When non-crystalline ITZO (Sn:Zn:In = 79:14:7) is calculated with r²SCAN with HSE06's shift (remark: a learned potential made the glass), the refractive index at 633 nm is 2.100.

We ran r²SCAN with HSE06's shift on amorphous In₃₇.₆Ge₂O₆₀.₄ (remark: a learned potential made the glass) and found that its refractive index at 633 nm is 2.150.

When non-crystalline tin indium silicon oxide (In/(Sn+In+Si) = 0.19, Si/(Sn+In+Si) = 0.07) is calculated with r²SCAN with HSE06's shift (remark: a learned potential made the glass), the refractive index at 633 nm is 2.055.

When non-crystalline zinc germanium oxide (Ge/(Zn+Ge) = 0.26) is calculated with r²SCAN with HSE06's shift (remark: a learned potential made the glass), the refractive index at 633 nm is 1.930.